Simulation summary

Compound	Space group	Theory	Result
CaY$_{3}$Mn$_{4}$O$_{12}$	Pm, no. 6	r2SCAN+U	cell volume 221.4 Å³; number of formula units Z 1
SiGe	Iba2	GFN1-xTB (tight binding)	cell volume (16 atoms) 340.6 Å³; volume per atom 21.29 Å³
Lu$_{2}$ZrN$_{3}$	P$\bar{3}$m1, no. 164	BLYP	cell volume 80.51 Å³; number of atoms in the cell 6; volume per atom 13.42 Å³
In$_{2}$GaAlSe$_{6}$	P$\bar{6}$m2, no. 187	DFT (PBEsol)	cell volume 242.9 Å³; number of formula units Z 1; volume per atom 24.29 Å³
La2Th3CN4	R-3m	DFT (r2SCAN)	cell volume (hexagonal axes, Z = 3) 547.5 Å³
InGaPAs	I2$_{1}$2$_{1}$2$_{1}$, no. 24	DFT (PBE)	cell volume (16 atoms) 398.8 Å³
In$_{4}$N$_{3}$As	Amm2, no. 38	DFT (PBE)	cell volume 305.3 Å³; number of formula units Z 2; volume per atom 19.08 Å³
TiTaW$_{2}$	F$\bar{4}$3m, no. 216	DFT (PBEsol)	cell volume 256.7 Å³; number of formula units Z 4; volume per atom 16.04 Å³
CdZn$_{4}$Se$_{2}$Te$_{3}$	R3m, no. 160	PET-OMat-S (machine-learned potential)	cell volume (hexagonal axes) 851.9 Å³; number of formula units Z 3
BaSc$_{2}$ZrO$_{6}$	C2/m, no. 12	DFT (r2SCAN)	cell volume 331.6 Å³; number of formula units Z 2; volume per atom 16.58 Å³
SrNi$_{4}$RhSb$_{3}$	Amm2, no. 38	DFT (r2SCAN)	cell volume (Z = 4) 657.7 Å³
Ga$_{5}$AgSeS$_{7}$	R3m, no. 160	DFT (PBEsol)	cell volume (hexagonal axes, Z = 3) 811.8 Å³; volume per atom 19.33 Å³
Zr$_{2}$CN	Pmma, no. 51	r2SCAN+SOC	cell volume 100.3 Å³; number of formula units Z 2
ThZrTiO$_{6}$	Cm, no. 8	DFT (PBEsol)	cell volume (Z = 2) 244.7 Å³; volume per atom 13.59 Å³
ScZnInO4	R3m	PET-OMat-S (machine-learned potential)	cell volume (hexagonal axes, 21 atoms) 274.7 Å³; volume per atom 13.08 Å³
Tl$_{4}$AgInH$_{8}$	Cmmm, no. 65	DFT-LDA	cell volume (28 atoms) 459.8 Å³
Sc4AlInN6	Pm	DFT-LDA	cell volume 128.9 Å³; number of atoms in the cell 12
Co7AuIn4	P2/m	DFT (PBEsol)	cell volume 165.8 Å³; number of formula units Z 1; volume per atom 13.82 Å³
AlWN$_{2}$	P$\bar{6}$m2, no. 187	PET-OMAD-S (machine-learned potential)	cell volume 113.9 Å³; number of atoms in the cell 12
Zr$_{4}$AgAu$_{3}$Zn$_{4}$	Imm2, no. 44	SevenNet-0 (machine-learned potential)	cell volume 442.4 Å³; number of formula units Z 2
Sr2GeO4	I4/mmm	DFT (r2SCAN)	cell volume (Z = 2) 182.5 Å³
AgGa	P-6m2	PET-MAD-S 1.6 (machine-learned potential)	cell volume (2 atoms) 34.34 Å³
TmZr$_{6}$N$_{8}$	Fm$\bar{3}$m, no. 225	DFT (r2SCAN)	cell volume (60 atoms) 765.0 Å³; volume per atom 12.75 Å³
AgAlP$_{2}$SeS$_{5}$	P1, no. 1	PET-MAD-S 1.6+D3(BJ) (machine-learned potential)	cell volume 206.2 Å³; number of formula units Z 1